Computed values

Compound  Symmetry  Case  Method  Remark  Result
trigonal Ir₂CaO₆  P3̄1m, #162  -  r2SCAN shifted to the HSE06 gap  -  calculated excess of the optical onset over the energy gap 0.03 eV; direct absorption onset at α = 10 μm⁻¹ 1.50 eV; optical absorption coefficient for vertical transitions at a wavelength of 589 nm 53 per μm; ideal solar cell efficiency η (thickness L = 0.5 μm, direct absorption) 31.4 %
tetragonal Ta₂Ni(211)/monoclinic Ta₂O₅(110)  -  -  r2SCAN+rVV10 with HSE06 band edges  this method failed a lab check: a barrier's change between two metals on one substrate  Schottky barrier Φ_n 0.52 eV; Schottky barrier Φ_p 4.17 eV
AlAg  P-3m1  4 + 4 superlattice  rSCAN  -  N(E) within ~0.4 eV of E_F 0.286 states/eV per atom
tetragonal Cs₂SeF₂Cl₄  I4/mmm, #139  +1.5% uniaxial strain along [110]  PBEsol  -  atomic volume 28.4 Å³/atom
tetragonal InZn₂Ca₃  P4/mmm, #123  -  r²SCAN  -  ε_2^inter(0.5 eV) 42; ε_2^inter(0.75 eV) 22; ε_2^inter(1 eV) 9.7; ε_2^inter(1.25 eV) 7.1; ε_2^inter(1.5 eV) 8.0; ε_2^inter(2 eV) 11
cubic BiSnAg  F4̄3m, #216  -  r²SCAN  -  atomic volume 27.5 Å³/atom
orthorhombic Cu₂V  Cmcm, #63  -  PBEsol  -  N(E) within ~0.2 eV of E_F 0.842 states/eV per atom
cubic Mn₇AgO₁₂  Im3̄, #204  -  r2SCAN+U  -  partial DOS of Ag 4d states at E_F per eV and Ag atom 0.034; partial DOS of Mn 3d states at E_F per eV and Mn atom 0.29; partial DOS of O 2p states at E_F per eV and O atom 0.12
hexagonal InY₂  P6₃/mmc, #194  -  r²SCAN  -  mean Y on-site force constant 76 N/m; mean In on-site force constant 72 N/m
orthorhombic Bi₂CaF₁₁  Ibam, #72  -  r²SCAN  -  visible light transmittance of a 10 nm film 98 %; spectral extent of optical hyperbolicity 0.36 eV; average imaginary part of the interband relative permittivity (800–2500 nm) 1.2
hexagonal Bi₃Zr₅  P6₃/mcm, #193  -  r²SCAN  -  total spin moment M_spin with spin–orbit coupling (SOC) 1.09 μB per formula unit
rock-salt CsF  -  +1.6% uniaxial strain along [001]  PBEsol  -  lowest optical-branch frequency at the BZ center (negative for an imaginary mode) 97.75 cm-1